First-principles data

formula & symmetry & system & method & remark & result \\
\hline
ordered Mg₀.₂₅Zn₀.₇₅S & P4̄3m & - & DFT (r2SCAN) & signs depend on the cell's orientation & nonlinear optical coefficient d14 6.78 pm/V \\
Ba2Au4Sn3Ge & P-4m2 & - & DFT (r2SCAN) & - & unscreened free-electron (Drude) plasma energy 4.50 eV; lowest bare plasma energy over all polarisations 3.00 eV; lowest plasmon energy 11.12 eV; −ε′/ε″ (633 nm) 0.33; αs (opaque sample) 39 %; luminous transmittance T_lum for a 10 nm thin film 34 % \\
Ta₂PtSe₄S₂ & C2/m & - & r2SCAN+rVV10 & - & mean Bader atomic volume of platinum 20.5 Å^3; mean Bader atomic volume of tantalum 12.4 Å^3; mean Bader atomic volume of selenium 25.2 Å^3; mean Bader atomic volume of sulfur 23.9 Å^3 \\
HgGa₂Se₂ & R3̄m & - & r2SCAN+rVV10 & At 298 K the displacement of Hg is too large for harmonic theory to hold & average vibrational frequency of the mercury atoms 20 1/cm; average vibrational frequency of the gallium atoms 175 1/cm; average vibrational frequency of the selenium atoms 153 1/cm \\
Ba2ZnSnS5 & Cmc21 & - & r2SCAN+rVV10 & - & frequency of the highest phonon mode 352 1/cm; highest Γ-point LO phonon wavenumber 352 1/cm; average phonon frequency ⟨ω⟩ 173 1/cm; θD (from mean phonon frequency) 332 K; width of the widest forbidden frequency range between phonon bands 0 1/cm; ZPE 32.2 meV atom⁻¹ \\
ordered MgSi₀.₅Ge₀.₅As₂ & I4̄ & - & SG4 & - & calculated minimum vertical band gap 1.071 eV \\
SnIrS & P2₁/c & holes & HSE06+SOC & - & Seebeck coefficient α for a doping density of 1e+18/cm³ at 600 K 500 μV/K; Seebeck coefficient α for a doping density of 1e+19/cm³ at 600 K 308 μV/K; Seebeck coefficient α for a doping density of 1e+20/cm³ at 600 K 139 μV/K; Seebeck coefficient α for a doping density of 1e+21/cm³ at 600 K 59 μV/K \\
orthorhombic Ni₃Sb & - & - & DFT (r2SCAN) & - & Ni 3d orbital occupancy per atom 9.0; normalized first moment of the occupied Ni 3d projected density of states about EF -1.91 eV; Sb 5s orbital occupancy per atom 1.6; normalized first moment of the occupied Sb 5s projected density of states about EF -11.20 eV; Sb 5p orbital occupancy per atom 3.7; normalized first moment of the occupied Sb 5p projected density of states about EF -5.33 eV \\
FeP2O7 & Cc & - & r2SCAN+U & - & m*_DOS (electrons) 13 mₑ; effective density of states for electrons at T = 300 K 1.2e+21 cm^-3; gap to the next-higher conduction band in the same spin channel 0.00 eV; hole mass 7.4 mₑ; hole DOS effective mass 8.4 mₑ; effective valence band density of states (300 K) 6.1e+20 cm^-3 \\
BaGaGe & P6₃/mmc & silicon substitutional on germanium (Si_Ge), Si doping level: 25% & LAK & - & density of states within about 0.4 eV of the Fermi energy 0.413 states/eV per atom \\
Zn3Al & C2/m & +2% biaxial strain in the (010) plane & HISS & - & lowest zone-centre optic mode frequency (negative when imaginary) 80.47 1/cm \\
Rb₂U₂HfTe₆ & C2/m & - & hybrid DFT (HSE06) & - & calculated minimum direct band gap 0.82 eV \\
VMn₅Si₂ & R3̄m & - & DFT (r2SCAN) & - & volume-specific absorption cross-section σ_abs/V of a small sphere in H₂O (400–700 nm) 6.3 μm²/μm³; volume-specific absorption cross-section σ_abs/V of a small sphere in H₂O (700–1350 nm) 2.9 μm²/μm³ \\
wurtzite BP & - & - & HSE06+SOC & - & conductivity-to-relaxation-time ratio (undoped, a direction, 900 K) 0.00018 ×10¹⁸ per Ω m s; relaxation-time-normalized electrical conductivity of the undoped crystal parallel to the c axis at 900 K 0.00017 ×10¹⁸ per Ω m s \\
P3̄m1 Ge₂Sb₂Te₅ (0001) on a R3̄m Al₄C₃ (0001) substrate & - & - & r2SCAN+rVV10 with HSE06 band edges & - & valence band offset Ev(Ge₂Sb₂Te₅) − Ev(Al₄C₃) 0.338 eV; conduction band offset Ec(Ge₂Sb₂Te₅) − Ec(Al₄C₃) -1.47 eV \\
Mn₂Ru₂PdPt₅Ni₆ & Fmm2 & - & PET-OMat-S (machine-learned potential) & - & cell volume per atom 13 A^3/atom \\